Q: What does r2SCAN give for Fe2Ni2BaN4 in P21/m, #11?
A: The unit cell volume is 927.4 Å³, the number of formula units Z is 8 and the volume per atom is 12.88 Å³.

Task: estimate the r2SCAN result for cubic perovskite NbSrO3 in Pm-3m, #221.
Answer: unit cell volume 65.85 Å³ and number of atoms in the cell 5

Task: estimate the MACE-MPA-0 (machine-learned potential) result for ordered InP0.75As0.25 in R-3m, #166.
Answer: unit cell volume (hexagonal axes, 24 atoms) 520.0 Å³

Q: What does r2SCAN give for PdCuP in F-43m, #216?
A: The unit cell volume is 174.0 Å³ and the number of formula units Z is 4.